Q: What does r²SCAN give for tetragonal Y2Pt4ZnSi3 (space group #115)?
A: The bare conduction-electron plasma energy Ep is 4.65 eV, the lowest unscreened intraband plasma energy over electric-field directions is 3.36 eV, the lowest plasmon energy ħω_pl is 17.92 eV, the −ε1/ε2 at 633 nm is 0.43, the αs (opaque sample) is 41 % and the luminous transmittance of a 10 nm thick film is 41 %.

Q: What does r²SCAN give for rhombohedral Mg4Rh2Ag (space group #166)?
A: The bare conduction-electron plasma energy Ep is 5.01 eV, the lowest unscreened intraband plasma energy over electric-field directions is 4.59 eV, the lowest plasmon energy ħω_pl is 11.44 eV, the −ε1/ε2 at 633 nm is 0.75, the αs (opaque sample) is 32 % and the luminous transmittance of a 10 nm thick film is 31 %.

Task: estimate the r²SCAN result for orthorhombic Sr2PdZn3 (space group #25).
Answer: bare conduction-electron plasma energy Ep 5.20 eV, lowest unscreened intraband plasma energy over electric-field directions 4.48 eV, lowest plasmon energy ħω_pl 6.83 eV, −ε1/ε2 at 633 nm 1.3 and αs (opaque sample) 30 %

Task: estimate the r²SCAN+rVV10 result for orthorhombic Y3MgC3 (space group #51).
Answer: bare conduction-electron plasma energy Ep 2.56 eV, lowest unscreened intraband plasma energy over electric-field directions 1.88 eV, lowest plasmon energy ħω_pl 13.84 eV, αs (opaque sample) 55 %, luminous transmittance of a 10 nm thick film 50 % and bandwidth of hyperbolic dispersion 0.00 eV